formula & symmetry & theory & remark & result \\
\hline
Ca2HfWO6 & P21/c & r²SCAN+U & - & unit-cell volume 248.0 Å³; number of atoms in the cell 20 \\
tetragonal Ba4CoO5 & P4/nmm & r²SCAN+U & - & unit-cell volume (Z = 2) 378.2 Å³; volume per atom 18.91 Å³ \\
hexagonal NaSrSb & P-62m & r²SCAN & - & unit-cell volume (Z = 3) 287.3 Å³; volume per atom 31.92 Å³ \\
orthorhombic Mg2CoSe3 & Cmc21 & r²SCAN+rVV10 & - & unit-cell volume (24 atoms) 588.2 Å³; volume per atom 24.51 Å³ \\
hexagonal Na2ThF6 & P-62m & SevenNet-0 (machine-learned potential) & - & unit-cell volume 122.6 Å³; number of formula units Z 1; volume per atom 13.62 Å³ \\
perovskite CaRuO3 & - & GGA-PBEsol & doubtful & unit-cell volume (20 atoms) 221.8 Å³; volume per atom 11.09 Å³ \\
trigonal ScTa & P-3m1 & rSCAN & - & unit-cell volume (4 atoms) 82.41 Å³ \\
hexagonal SiC & P-6m2 & GGA-PBEsol & - & unit-cell volume 17.91 Å³; number of formula units Z 1 \\
GaFeO3 & Pm-3m & PBE+U & doubtful & unit-cell volume (Z = 1) 55.56 Å³; volume per atom 11.11 Å³ \\
cubic MoZn7 & Fm-3m & r²SCAN & - & unit-cell volume (Z = 4) 457.3 Å³ \\
tetragonal SnPbTe2 & P4/mmm & PET-OMAD-S (machine-learned potential) & - & unit-cell volume (4 atoms) 129.3 Å³; volume per atom 32.31 Å³ \\
MgLu2IrO6 & R-3 & r²SCAN+rVV10 & - & unit-cell volume (hexagonal axes, Z = 3) 343.5 Å³ \\
monoclinic Co4CuAgSn8 & C2/m & r²SCAN & - & unit-cell volume (Z = 2) 531.7 Å³ \\
BaCa2S3 & P-3m1 & r²SCAN+rVV10 & - & unit-cell volume (6 atoms) 155.2 Å³ \\
CrB-type CaSi & Cmcm & LDA & - & unit-cell volume 179.0 Å³; number of atoms in the cell 8; volume per atom 22.38 Å³ \\
3R-TaS2 & R3m & rev-vdW-DF2 & - & unit-cell volume (hexagonal axes, 9 atoms) 174.1 Å³ \\
cubic CdCu4In & F-43m & GGA-PBEsol & - & unit-cell volume (24 atoms) 342.9 Å³ \\
orthorhombic Ag2Pd2Al3 & Imm2 & GGA-PBEsol & - & unit-cell volume 213.3 Å³; number of atoms in the cell 14 \\
monoclinic FeMo3S8 & Pm & r²SCAN & - & unit-cell volume (Z = 2) 449.0 Å³; volume per atom 18.71 Å³ \\
hexagonal Y7Cu3 & P63mc & r²SCAN & - & unit-cell volume (Z = 2) 532.0 Å³ \\
TiCu4As2P2 & P3m1 & r²SCAN+rVV10 & - & unit-cell volume (18 atoms) 281.9 Å³; volume per atom 15.66 Å³ \\
MnFeNi & P3m1 & PET-OMAD-S (machine-learned potential) & - & unit-cell volume 30.46 Å³; number of atoms in the cell 3 \\
cubic RbCs2As & Fm-3m & HSE & - & unit-cell volume 685.8 Å³; number of formula units Z 4 \\
rhombohedral CrFeO3 & R32 & PET-OMat-S (machine-learned potential) & - & unit-cell volume (hexagonal axes, Z = 6) 313.3 Å³; volume per atom 10.44 Å³ \\
cubic SnZr5N8 & F-43m & PET-OMat-S (machine-learned potential) & - & unit-cell volume 770.6 Å³; number of formula units Z 4; volume per atom 13.76 Å³ \\
orthorhombic NaLi2S9 & Imm2 & MACE-MPA-0 (machine-learned potential) & doubtful: it relaxed to a cell whose proportions differ from the given one's by over 8% & unit-cell volume (24 atoms) 530.3 Å³; volume per atom 22.09 Å³ \\
orthorhombic Pb2MgMoO6 & Pmn21 & r²SCAN & - & unit-cell volume 261.4 Å³; number of formula units Z 2; volume per atom 13.07 Å³ \\
monoclinic TiS3 & P21/m & rev-vdW-DF2 & - & unit-cell volume 147.1 Å³; number of atoms in the cell 8 \\
monoclinic Y6C2N & C2/m & GGA-PBEsol & - & unit-cell volume (18 atoms) 387.8 Å³ \\
CoPtGeSi & P4mm & PET-OMat-S (machine-learned potential) & - & unit-cell volume (Z = 1) 55.59 Å³; volume per atom 13.90 Å³ \\
tetragonal Cs2Sr2AsBi & P4mm & r²SCAN+D3(BJ)+SOC & - & unit-cell volume 268.5 Å³; number of formula units Z 1; volume per atom 44.76 Å³ \\
Sc3Ti2AlGe2 & Cmcm & GGA-PBE & - & unit-cell volume (32 atoms) 604.2 Å³ \\